Calculated properties

cubic VCu (space group Pm-3m) by MS1 -> density of states within about 0.2 eV of the Fermi energy 0.686 states/eV per atom, mean Fermi velocity ⟨v_F⟩ 2.258 10⁵ m/s
cubic Sn4O (space group Pm-3m) by TM -> density of states within about 0.2 eV of the Fermi energy 0.318 states/eV per atom
auricupride (Cu3Au) by WC -> density of states within about 0.2 eV of the Fermi energy 0.289 states/eV per atom
cubic RhRu (space group Pm-3m) by MS-PBEl -> density of states within about 0.2 eV of the Fermi energy 1.527 states/eV per atom, mean Fermi velocity ⟨v_F⟩ 3.794 10⁵ m/s, electron spin polarization in an energy window around E_F -27.02 %, largest atomic spin magnetic moment 0.660 μB
Ni2Al (space group I4/mmm) by DFT-r2SCAN -> density of states within about 0.2 eV of the Fermi energy 0.619 states/eV per atom, mean Fermi velocity ⟨v_F⟩ 4.009 10⁵ m/s
monoclinic MgAg8In2(1 0 0) surface (space group C2/m), 14.3 Å thick by DFT (LDA) -> density of states within about 0.2 eV of the Fermi energy 0.353 states/eV per atom
Ru2AgCu5 (space group P4/mmm) by DFT (LDA) -> density of states within about 0.2 eV of the Fermi energy 0.579 states/eV per atom
orthorhombic Sc2TaMn2 (space group Cmmm) by DFT-PBEsol -> density of states within about 0.2 eV of the Fermi energy 0.931 states/eV per atom, electron spin polarization in an energy window around E_F -34.50 %, largest atomic spin magnetic moment 0.678 μB
monoclinic AuGeAs2 (space group C2/m) by MVS -> density of states within about 0.2 eV of the Fermi energy 0.289 states/eV per atom, mean Fermi velocity ⟨v_F⟩ 9.409 10⁵ m/s
cubic CeAg2Cd (space group Fm-3m) by DFT-PBEsol -> density of states within about 0.2 eV of the Fermi energy 2.375 states/eV per atom, mean Fermi velocity ⟨v_F⟩ 1.549 10⁵ m/s, electron spin polarization in an energy window around E_F 54.13 %, largest atomic spin magnetic moment 0.614 μB
tetragonal Co3In2 (space group P4/mmm) by DFT-r2SCAN (remark: doubtful) -> density of states within about 0.2 eV of the Fermi energy 0.625 states/eV per atom, electron spin polarization in an energy window around E_F -34.38 %
Ca2La4CoNi3 (space group Cm) by AM05 -> density of states within about 0.2 eV of the Fermi energy 0.859 states/eV per atom
Y3Sc2, (001) film, approximately 8 Å in thickness, {11-21}-oriented with respect to the parent hexagonal axes by DFT (LDA) -> density of states within about 0.2 eV of the Fermi energy 1.948 states/eV per atom
tetragonal LaIrGa3(1 0 0) surface (space group I4mm), 8.6 Å thick by DFT-PBEsol (remark: doubtful) -> density of states within about 0.2 eV of the Fermi energy 0.546 states/eV per atom
tetragonal Pd2Au2Sn (space group I4/mmm) by r2SCAN+SOC -> density of states within about 0.2 eV of the Fermi energy 0.348 states/eV per atom
ZrRh2Li (space group P4/mmm), +1.2% shear strain between [110] and [001] by HSE12 -> density of states within about 0.2 eV of the Fermi energy 0.325 states/eV per atom, mean Fermi velocity ⟨v_F⟩ 7.054 10⁵ m/s, strain energy E_s 0.412 meV/atom, stress in shear 0.767 GPa